* C3H12AlN (R3m): optB88-vdW electron effective mass m* 1.80 m_0
* Sn2BeCd3Se6 (P3m1): r2SCAN meta-GGA volume 29 Å³/atom